First-principles data

[r²SCANh] Lu6ZnIn5O18 (Cm): volume of the unit cell (60 atoms) = 792.6 Å³
[GGA-PBE] W3Mo (P4/mmm): volume of the unit cell = 63.64 Å³, number of formula units Z = 1